Computed values

Within DFT (PBEsol), Rh2YbGe2 (space group P4/nmm, #129) is found to have a magnetic moment of 0.00 μB per formula unit. Cr4Gd4SiO20 (space group I4_1/amd, #141) was studied in r2SCAN meta-GGA (remark: the magnetic order is undecided), where its total spin moment per formula unit equals 0.00 μB.